Computed values

Pm-3m iron rhodium (110)/Fddd scandium(III) telluride (001) by r2SCAN+rVV10 (remark: this method failed a lab check: work of separation) -> ideal work of separation 1.45 J/m²